Calculations on GaAmTeO6 in P-31c with r²SCAN yield a volume of the conventional unit cell (18 atoms) of 232.9 Å³.

Calculations on Bi2IrSe5 in C2/m with r2SCAN+rVV10 yield a unit cell volume (32 atoms) of 828.8 Å³.